Computed values

ordered Al0.125In0.625Ga0.25Te0.375Se0.625 [Pm]; r²SCAN+D3(BJ); cell volume (16 atoms): 483.5 Å³